Within PET-OMAD-S (machine-learned potential), Mg5S4Se (I4/mmm, tetragonal) is found to have a conventional cell volume of 359.5 Å³ and a number of formula units Z of 2. Rh3Th7 (P63mc, hexagonal) was studied in DFT-PBEsol, where its unit cell volume (Z = 2) equals 522.6 Å³. LiPtVZn (F-43m, cubic) was studied in LAK, where its volume of the unit cell (Z = 4) equals 219.4 Å³ and its volume per atom equals 13.71 Å³. F6NiRbSb (P3, trigonal) was studied in CHGNet 0.3.0 (machine-learned potential), where its cell volume equals 169.9 Å³, its number of formula units Z equals 1 and its volume per atom equals 18.87 Å³. Within DFT-r2SCAN, STiW (P4/nmm, tetragonal) is found to have a volume of the conventional unit cell (6 atoms) of 98.52 Å³ and a volume per atom of 16.42 Å³. Within r²SCAN+D3(BJ), GaNa2S4Y (I-4, tetragonal) (remark: doubtful: it relaxed to a cell whose proportions differ from the given one's by over 8%) is found to have a conventional cell volume (Z = 2) of 397.5 Å³. Within DFT-PBEsol, Ag2AlCuS4 (I-4, tetragonal) is found to have a unit cell volume (Z = 2) of 319.3 Å³. Ba2UVO6 (Fm-3m) was studied in DFT-r2SCAN, where its volume of the unit cell equals 584.0 Å³ and its number of formula units Z equals 4. Within r²SCAN+rVV10, BrCdCs2I3 (Immm, orthorhombic) is found to have a cell volume of 615.7 Å³ and a number of atoms in the cell of 14. Sr2ZnTeO6 (Fm-3m) was studied in DFT-PBE, where its cell volume (40 atoms) equals 540.7 Å³. Within DFT-r2SCAN, Pd8Cu2Te (C2/m) is found to have a cell volume of 328.7 Å³ and a number of atoms in the cell of 22. Within DFT-HSE06, Re3Si (Pm-3n) is found to have a unit-cell volume (8 atoms) of 112.1 Å³ and a volume per atom of 14.01 Å³.